Computed values

When B11 TiAg is calculated with DFT-r2SCAN, the volume of the conventional unit cell is 68.50 Å³, the number of atoms in the cell is 4 and the volume per atom is 17.13 Å³.
When Nb6FeRu (space group Pm-3) is calculated with SevenNet-l3i5 (machine-learned potential), the unit cell volume (8 atoms) is 136.2 Å³ and the volume per atom is 17.03 Å³.